DFT results

r2SCAN gives Co2 Ru1 W1 [I-4m2, No. 119] (remark: without LO-TO splitting) a top zone-centre optical mode of 250 1/cm.